DFT results

PdRuZr4 (space group P4/mcc, #124)
functional: r²SCAN
magnetic moment per atom: 0.00 μB per atom

B9MgN (space group R-3m, #166)
functional: r²SCAN
gravimetric heat capacity (T = 300 K): 0.951 J/(g K)

CaCo4Ge6 (space group I-42m, #121)
functional: r²SCAN
R(450 nm): 49 %
R(550 nm): 53 %
R(633 nm): 51 %
R(650 nm): 50 %

stannite-type CdCu2SiTe4, substitutional P impurity at the Si site
functional: r²SCAN+rVV10 with HSE06 band edges
number of singly occupied orbitals in the +1 charge state: 0.00
number of singly occupied orbitals in the 0 charge state: 1
number of singly occupied orbitals in the -1 charge state: 0.00